Computed values

At the r2SCAN level, Ag₂LiSbO₄ (P2/m) (temperature: 300, grain: 50) shows a phonon thermal conductivity κph in the direction where it is highest, from the Boltzmann equation with r2SCAN at 300 K of 12.10 W/m-K, a r2SCAN-BTE orientationally averaged lattice thermal conductivity at 300 K in the isotopically pure limit of 7.28 W/m-K, a four-phonon scattering rate of heat-carrying phonons normalized to their total rate at 300 K (Boltzmann equation, r2SCAN functional) of 20.6 %, a MFP below which phonons contribute 50% of κ_lat at 300 K (r²SCAN, BTE) of 28.6 nm, a κL along a at 300 K (BTE, r2SCAN) of 3.09 W/m-K and a b-axis lattice thermal conductivity at 300 K from the Boltzmann transport equation with r2SCAN of 6.52 W/m-K. According to r2SCAN, InP3O9 (Cc) has a max. EO coefficient rij of 0.99 pm/V, a max. electro-optic FOM (n³r) of 4.04 pm/V and a highest n³r normalized by the relative permittivity in the field direction of 0.76 pm/V. At the r²SCAN with HSE06 band edges level, Se vacancy in ullmannite-type IrSbSe (P213) (remark: further charges may be stable) shows a photoluminescence linewidth at 300 K for recombination of a conduction-band electron with the defect in charge state +1 of 0.24 eV. According to PBEsol, Mg2YGa4 (C2/c) has a calculated bandgap energy of 0.00 eV. According to r2SCAN, Ga₂Zn₈Ni (C2/m) has a Ni 3d PDOS at EF (states/eV/Ni atom) of 0.31, a Zn 3d PDOS at EF (states/eV/Zn atom) of 0.008, a Ga 4s PDOS at EF (states/eV/Ga atom) of 0.071 and a Ga 4p PDOS at EF (states/eV/Ga atom) of 0.33. At the r2SCAN level, a-ZrIrN (atomic ratio Zr:Ir:N = 50:10:40) (remark: a learned potential made the glass) shows a gravimetric density of 7.677 g/cc and an energy of formation of -1.37 eV/atom. According to PBEsol+U, ordered BeZnS₀.₅Te₁.₅ (Pmm2) has a volume per atom of 22.4 A^3/atom. At the r2SCAN level, Zn₇Mg₆ (R3̄m) shows a CIELAB lightness of 93, an a* value of 0.00, a b* value of 0.00 and a chroma (C*ab) of 0.00.